## SrTiO3 (perovskite, Pm-3m, 5 atoms per cell, cubic or pseudocubic perovskite cell; oxygen content given as 3-x)
Lab-measured results
unit cell volume: 58.86 Å³